Simulation summary

* CdI2-type NiTe$_2$: vdW-DF-cx spin magnetic moment μ$_S$ on the nickel atom 0.00 μ_B